Calculations on tetragonal AlGaCu₂S₄ in I4̄ with DFT (r2SCAN) yield a cell volume V of 295.7 Å³, a number of formula units Z of 2 and a volume per atom of 18.48 Å³. With PET-MAD-S 1.6 (machine-learned potential), we obtain for cubic Pt₆Y₂B in Fm3̄m a cell volume V (36 atoms) of 591.7 Å³. With r2SCAN+rVV10, we obtain for SrSnO3 in C2/m a cell volume V of 294.6 Å³, a number of formula units Z of 4 and a volume per atom of 14.73 Å³. Calculations on chalcopyrite AlCuSe₂ with DFT (r2SCAN) yield a cell volume V (16 atoms) of 345.9 Å³ and a volume per atom of 21.62 Å³. With DFT (PBEsol), we obtain for orthorhombic Ni₂PtGeSi₂ in Pmm2 a cell volume V of 155.1 Å³ and a number of formula units Z of 2. Calculations on rhombohedral YNaSeTe in R3m with DFT (PBEsol) yield a cell volume V (hexagonal axes) of 332.5 Å³, a number of atoms in the cell of 12 and a volume per atom of 27.71 Å³. Calculations on orthorhombic SnZn₂La₂ in Immm with HISS+SOC yield a cell volume V (10 atoms) of 259.0 Å³. With DFT (r2SCAN), we obtain for BaLaCu3 in R-3m a cell volume V (hexagonal axes, Z = 6) of 791.4 Å³. With DFT (r2SCAN), we obtain for orthorhombic Al₂TlIn₃Sb₆ in Pmm2 a cell volume V of 401.9 Å³, a number of formula units Z of 1 and a volume per atom of 33.49 Å³. With rVV10, we obtain for alpha-CF₄ in C2/c a cell volume V (20 atoms) of 251.2 Å³. Calculations on Mo8Pd in I4/mmm with hybrid DFT (HSE06) yield a cell volume V (Z = 2) of 278.0 Å³. With DFT (r2SCAN), we obtain for wurtzite MgO a cell volume V (4 atoms) of 46.88 Å³ and a volume per atom of 11.72 Å³. With DFT (PBE), we obtain for monoclinic MnBa₂O₃ in C2/c (remark: not the ground state) a cell volume V (48 atoms) of 872.7 Å³ and a volume per atom of 18.18 Å³. With DFT (r2SCAN), we obtain for cubic Pb₆YSr in Fm3̄m a cell volume V of 957.2 Å³ and a number of atoms in the cell of 32. With hybrid DFT (HSE06), we obtain for tetragonal AlCdIr₂ in P4/mmm a cell volume V of 59.55 Å³ and a number of atoms in the cell of 4. With DFT (PBEsol), we obtain for Sc4Pt2CuZn in R-3m a cell volume V (hexagonal axes) of 413.3 Å³ and a number of formula units Z of 3. With rigid-ion Morse (force field), we obtain for orthorhombic Sn₃GeO₈ in Immm a cell volume V of 271.4 Å³ and a number of formula units Z of 2. With DFT (PBEsol), we obtain for orthorhombic Ru₃CoSi₈ in Pmmm a cell volume V (Z = 1) of 168.2 Å³. Calculations on orthorhombic Au₆PdMg in Fmmm with DFT (PBEsol) yield a cell volume V of 530.0 Å³, a number of atoms in the cell of 32 and a volume per atom of 16.56 Å³. With r2SCAN+D4, we obtain for monoclinic BiO₄I in P2₁/c a cell volume V (24 atoms) of 357.8 Å³. Calculations on orthorhombic Al₂Cu₂AgIr₃ in Pmmm with MACE-MPA-0 (machine-learned potential) yield a cell volume V of 110.4 Å³ and a number of atoms in the cell of 8. With PET-OMAD-S+D3(BJ) (machine-learned potential), we obtain for tetragonal NaCsS in P4/nmm a cell volume V of 164.7 Å³ and a number of formula units Z of 2. With PET-OMAD-S (machine-learned potential), we obtain for trigonal ZrSi₃C₂Ge₂ in P3m1 a cell volume V of 117.7 Å³ and a number of atoms in the cell of 8. Calculations on hexagonal Ti₂NAs in P6₃/mmc with OFR2 yield a cell volume V (Z = 2) of 101.6 Å³. Calculations on Li5Cd4Al2VS12 in P2 with DFT (r2SCAN) yield a cell volume V of 523.7 Å³ and a number of formula units Z of 1. Calculations on trigonal AlErSi₂ in P3̄m1 with DFT (PBEsol) yield a cell volume V (Z = 2) of 151.9 Å³. Calculations on orthorhombic InBa in Cmcm with DFT (PBEsol) yield a cell volume V (Z = 8) of 551.2 Å³. Calculations on Si2N2O in Cmc21 with PET-OMat-S+D3(BJ) (machine-learned potential) yield a cell volume V of 237.6 Å³ and a number of atoms in the cell of 20. Calculations on rhombohedral AlTiBiLaO₆ in R3 with MACE-MPA-0 (machine-learned potential) yield a cell volume V (hexagonal axes) of 358.5 Å³ and a number of formula units Z of 3. With DFT (r2SCAN), we obtain for hexagonal Al₃PdRh₂Hf₃ in P6̄2m a cell volume V of 152.1 Å³ and a number of formula units Z of 1. Calculations on CsY4Ge5 in Cmcm with DFT (r2SCAN) yield a cell volume V of 1131 Å³ and a number of atoms in the cell of 40. Calculations on Mn2Ga3 in P4/m with DFT (r2SCAN) yield a cell volume V of 144.2 Å³ and a number of formula units Z of 2.